Simulation summary

* ZrTiAgIn (P4mm): LDA electronic DOS in a window of about ±0.2 eV centered on the Fermi energy 0.922 states/eV per atom, average Fermi velocity 2.931 10⁵ m/s
* W2CoNi4Cu (P4/mmm): TM electronic DOS in a window of about ±0.2 eV centered on the Fermi energy 1.876 states/eV per atom
* FeCr2Se4 (C2/m), (110) surface, 13.6 Å film: r2SCAN electronic DOS in a window of about ±0.2 eV centered on the Fermi energy 0.460 states/eV per atom, spin polarisation near the Fermi level 12.74 %, largest atomic spin magnetic moment 3.271 Bohr magnetons
* D022 VAl3 (I4/mmm), -1% biaxial strain in the (110) plane: LDA electronic DOS in a window of about ±0.2 eV centered on the Fermi energy 0.245 states/eV per atom, average Fermi velocity 2.023 10⁵ m/s, strain-induced change in total energy 3.211 meV atom⁻¹, direction-averaged in-plane stress σip (positive for tension) -3.649 GPa
* HfAg2 (P4/nmm), at 7.5 GPa: PBEsol electronic DOS in a window of about ±0.2 eV centered on the Fermi energy 0.354 states/eV per atom
* Ti2NbRhAl4 (Pmmm): r2SCAN electronic DOS in a window of about ±0.2 eV centered on the Fermi energy 0.646 states/eV per atom
* VMn3Ga2C2 (P3m1): OFR2 electronic DOS in a window of about ±0.2 eV centered on the Fermi energy 0.515 states/eV per atom, spin polarisation near the Fermi level -31.40 %, largest atomic spin magnetic moment 2.478 Bohr magnetons
* Ni3SnN (Pm-3m), +3% biaxial strain in the (111) plane: r2SCAN electronic DOS in a window of about ±0.2 eV centered on the Fermi energy 0.640 states/eV per atom, strain-induced change in total energy 11.14 meV atom⁻¹, direction-averaged in-plane stress σip (positive for tension) 5.263 GPa
* InGeSb (Cm): HISS electronic DOS in a window of about ±0.2 eV centered on the Fermi energy 0.305 states/eV per atom
* Rh5Cu (P4/mmm), at 4 GPa: WC electronic DOS in a window of about ±0.2 eV centered on the Fermi energy 1.286 states/eV per atom
* Cr5Ir (P4/mmm), +3% biaxial strain in the (001) plane: r2SCAN (remark: doubtful) electronic DOS in a window of about ±0.2 eV centered on the Fermi energy 0.602 states/eV per atom, spin polarisation near the Fermi level 63.21 %, largest atomic spin magnetic moment 2.120 Bohr magnetons
* MnAlSi (P4/nmm), (100) surface, 9.5 Å film: MS-B86bl electronic DOS in a window of about ±0.2 eV centered on the Fermi energy 0.456 states/eV per atom, spin polarisation near the Fermi level -3.29 %, largest atomic spin magnetic moment 2.839 Bohr magnetons
* LiYbO2, (001)-cut slab, about 7 Å thick, with Y for the outermost Yb: PBEsol (remark: 4f levels left out) electronic DOS in a window of about ±0.2 eV centered on the Fermi energy 1.223 states/eV per atom
* Ba2Au (R-3m): LAK electronic DOS in a window of about ±0.2 eV centered on the Fermi energy 0.990 states/eV per atom, average Fermi velocity 3.614 10⁵ m/s
* Mg4In3Sn (P4/mmm): r2SCAN (remark: doubtful) electronic DOS in a window of about ±0.2 eV centered on the Fermi energy 0.388 states/eV per atom
* Pt5Ag3 (Cmmm): WC electronic DOS in a window of about ±0.2 eV centered on the Fermi energy 0.865 states/eV per atom
* HfCu4Zn (F-43m): MS-B86bl electronic DOS in a window of about ±0.2 eV centered on the Fermi energy 0.184 states/eV per atom
* FeGaSi (F-43m): LDA (VWN) electronic DOS in a window of about ±0.2 eV centered on the Fermi energy 0.775 states/eV per atom, average Fermi velocity 4.446 10⁵ m/s
* VWS3Se (P3m1): r²SCAN+D3(BJ) electronic DOS in a window of about ±0.2 eV centered on the Fermi energy 0.120 states/eV per atom, spin polarisation near the Fermi level -67.55 %, largest atomic spin magnetic moment 0.956 Bohr magnetons
* Hf3RhCu2, (110)-cut slab, about 9 Å thick ({110} on the underlying cubic axes): r2SCAN electronic DOS in a window of about ±0.2 eV centered on the Fermi energy 0.866 states/eV per atom
* YZn2Ga (Amm2): HSE06 electronic DOS in a window of about ±0.2 eV centered on the Fermi energy 0.263 states/eV per atom
* Zr4TaN4 (I4/m): PBEsol electronic DOS in a window of about ±0.2 eV centered on the Fermi energy 0.311 states/eV per atom
* Heusler HfRh2Al: OFR2 electronic DOS in a window of about ±0.2 eV centered on the Fermi energy 0.763 states/eV per atom, average Fermi velocity 3.477 10⁵ m/s
* Zr2TiRh (P4/mmm): r2SCAN electronic DOS in a window of about ±0.2 eV centered on the Fermi energy 1.232 states/eV per atom, average Fermi velocity 2.714 10⁵ m/s
* WSn2S5Se (Cm): TM electronic DOS in a window of about ±0.2 eV centered on the Fermi energy 0.246 states/eV per atom
* HfV2C2 (R-3m): vdW-DF-cx electronic DOS in a window of about ±0.2 eV centered on the Fermi energy 0.436 states/eV per atom
* InB3P3As (Cm), -1% biaxial strain in the (001) plane: r2SCAN electronic DOS in a window of about ±0.2 eV centered on the Fermi energy 0.045 states/eV per atom, strain-induced change in total energy 2.220 meV atom⁻¹, direction-averaged in-plane stress σip (positive for tension) -2.146 GPa
* Pd8Te (I4/mmm): PBEsol electronic DOS in a window of about ±0.2 eV centered on the Fermi energy 1.045 states/eV per atom
* CuIn4 (Pm-3m): r2SCAN (remark: doubtful) electronic DOS in a window of about ±0.2 eV centered on the Fermi energy 0.372 states/eV per atom
* Pb2SnZnTe4 (P4/mmm), at 6 GPa: TPSS electronic DOS in a window of about ±0.2 eV centered on the Fermi energy 0.207 states/eV per atom
* ScPtAgZn (F-43m), (110) surface, 11.3 Å film: PBEsol electronic DOS in a window of about ±0.2 eV centered on the Fermi energy 0.468 states/eV per atom
* Ca2RhZnO6 (C2/m), at 10 GPa: WC electronic DOS in a window of about ±0.2 eV centered on the Fermi energy 0.455 states/eV per atom, spin polarisation near the Fermi level -11.18 %, largest atomic spin magnetic moment 1.056 Bohr magnetons